First-principles data

Q: What does PBE+D3(BJ) give for rhombohedral Mo₄Te₃ [No. 166]?
A: The unit cell volume (hexagonal axes) is 398.9 Å³ and the number of formula units Z is 3.

Task: estimate the r²SCAN result for lime (CaO).
Answer: conventional cell volume (8 atoms) 110.2 Å³

Task: estimate the r²SCAN result for Cd2Sn2P3Sb [C2].
Answer: unit cell volume 442.0 Å³, number of atoms in the cell 16 and volume per atom 27.63 Å³

Q: What does EAM (force field) give for rhombohedral PtNi₂Cu₃ [No. 166]?
A: The unit cell volume (hexagonal axes) is 414.6 Å³ and the number of formula units Z is 6.

Q: What does r2SCAN+D3(BJ) give for CaMgP2Te3Se3 [P1]?
A: The unit cell volume is 285.1 Å³, the number of atoms in the cell is 10 and the volume per atom is 28.51 Å³.

Q: What does GGA-PBEsol give for cubic ZrFeCo₄ [No. 216]?
A: The unit cell volume (24 atoms) is 292.9 Å³ and the volume per atom is 12.20 Å³.

Task: estimate the GGA-PBEsol result for hexagonal BaMg₃Pd₂ [No. 191].
Answer: unit cell volume (Z = 1) 135.2 Å³

Q: What does r2SCAN+rVV10 give for tetragonal Lu₄TcTe₂ [No. 140]?
A: The unit cell volume is 762.2 Å³, the number of formula units Z is 4 and the volume per atom is 27.22 Å³.

Task: estimate the r²SCAN result for monoclinic La₂RhAgGa [No. 11].
Answer: unit cell volume (Z = 2) 246.2 Å³

Q: What does r²SCAN give for V4W5 [C2/m]?
A: The cell volume is 263.9 Å³ and the number of formula units Z is 2.

Q: What does r²SCAN give for tetragonal VPd₇ [No. 139]?
A: The cell volume V (16 atoms) is 234.7 Å³.

Task: estimate the GGA-PBEsol result for hexagonal ScS [No. 194].
Answer: conventional cell volume (4 atoms) 69.45 Å³ and volume per atom 17.36 Å³

Q: What does HSE give for rhombohedral In₂Al₅Sb₆As [No. 160]?
A: The cell volume (hexagonal axes) is 1258 Å³ and the number of atoms in the cell is 42.

Task: estimate the rVV10 result for TaNbHf2Se6Te2 [P3m1].
Answer: volume of the conventional unit cell 612.6 Å³, number of atoms in the cell 24 and volume per atom 25.53 Å³

Task: estimate the HSE result for SrZn2P2 [P-3m1].
Answer: volume of the conventional unit cell 103.6 Å³ and number of atoms in the cell 5

Q: What does GGA-PBEsol give for Ru6GeSn [R-3m]?
A: The unit cell volume (hexagonal axes, 24 atoms) is 345.6 Å³ and the volume per atom is 14.40 Å³.

Task: estimate the revPBE+D3(BJ) result for orthorhombic AlB₃N₄ [No. 44].
Answer: unit-cell volume (16 atoms) 148.1 Å³

Q: What does SevenNet-l3i5 (machine-learned potential) give for LiAg2Ga [Fm-3m]?
A: The conventional cell volume is 260.3 Å³, the number of formula units Z is 4 and the volume per atom is 16.27 Å³.

Q: What does r2SCAN+D3(BJ) give for rhombohedral Hf₃Se₅Te [No. 146]?
A: The cell volume (hexagonal axes, 27 atoms) is 708.8 Å³.

Task: estimate the vdW-DF-C09 result for periclase (MgO).
Answer: volume of the unit cell 76.19 Å³, number of atoms in the cell 8 and volume per atom 9.524 Å³

Task: estimate the SevenNet-l3i5 (machine-learned potential) result for Nb2Si [I4/mcm].
Answer: volume of the conventional unit cell 198.0 Å³, number of atoms in the cell 12 and volume per atom 16.50 Å³

Task: estimate the r2SCAN+rVV10 result for rhombohedral AgBiGe₃Te₅ [No. 160].
Answer: volume of the conventional unit cell (hexagonal axes, Z = 3) 829.8 Å³

Task: estimate the rVV10 result for trigonal Se.
Answer: conventional cell volume (3 atoms) 80.03 Å³

Task: estimate the vdW-DF3-opt1 result for AgCuCdSiSe4 [I-4].
Answer: unit-cell volume (16 atoms) 378.2 Å³

Q: What does r²SCAN give for tetragonal Mo₂RuNi [No. 139]?
A: The cell volume (8 atoms) is 109.9 Å³.

Task: estimate the GGA-PBEsol result for rhombohedral CoCu₆ [No. 148].
Answer: unit cell volume (hexagonal axes, 21 atoms) 234.8 Å³

Q: What does r²SCAN give for tetragonal EuSeO₄ [No. 88]?
A: The cell volume V (Z = 4) is 327.4 Å³ and the volume per atom is 13.64 Å³.

Q: What does GGA-PBE give for monoclinic W₂MoSiGe₅ [No. 5]?
A: The cell volume is 272.6 Å³, the number of atoms in the cell is 18 and the volume per atom is 15.14 Å³.

Q: What does revTPSS give for rocksalt YAs [No. 225]?
A: The volume of the unit cell (8 atoms) is 194.7 Å³.

Q: What does r²SCAN give for Re4Cu3C [P-6m2]?
A: The volume of the conventional unit cell is 101.8 Å³ and the number of formula units Z is 1.

Task: estimate the r²SCAN result for orthorhombic Cd₂SnBi₃ [No. 44].
Answer: conventional cell volume (12 atoms) 448.4 Å³

Task: estimate the r²SCAN result for orthorhombic LiUHfS₄ [No. 74].
Answer: cell volume 659.7 Å³ and number of atoms in the cell 28